Calculated properties

PET-OMAD-S (machine-learned potential) predicts that SnPbSi in Cm has a unit-cell volume of 372.6 Å³ and a number of formula units Z of 4. GGA-PBEsol gives Be6ZnCdO8 in Imm2 a unit cell volume (32 atoms) of 284.2 Å³. r²SCAN gives Pt2PbSb in P-6m2 a cell volume V of 86.20 Å³ and a number of atoms in the cell of 4. GGA-PBEsol predicts that GaAl2Sb3 in P3m1 has a volume of the conventional unit cell (6 atoms) of 174.5 Å³.